DFT results

| Compound | Space group | Method | Energy above hull [meV/atom] | Cohesive energy [eV/atom] | Density [g/cm³] |
|---|---|---|---|---|---|
| RuGdO₃ | #62 | DFT (r2SCAN) | 65 | 6.15 | 8.69 |
| Ce₂LiCs₃Se₆ | #12 | r2SCAN+rVV10 | 46 | 4.10 | 4.92 |